SnSb2Se [R3m] by HSE06+D3 → calculated bandgap 0.0 eV
chalcopyrite copper gallium diselenide [I-42d], pressurized to 4 GPa by r²SCAN → lowest zone-center optical phonon frequency (negative if imaginary) 60.88 cm^-1, directionally averaged lattice thermal conductivity κL at 300 K 11.51 W/(m·K), in-plane (⊥ c) lattice thermal conductivity at 300 K 11.30 W/(m·K), c-axis κ_lat at 300 K 11.92 W/(m·K), orientation-averaged phonon thermal conductivity at 300 K for isotopically pure material 11.65 W/(m·K)